First-principles data

Q: What does PBE saddles and defect formation energies, linear in coverage give for silver–tin alloy (Sn content: 0.08%, grain size: 40 nm, boundary type: Σ5(310))?
A: The Ag grain-boundary diffusion activation energy at the post-anneal solute coverage is 0.346 eV.